DFT results

ZrNH [P4/nmm]
functional: OFR2
energy relative to the ordered F-43m structure: 182.9 meV atom⁻¹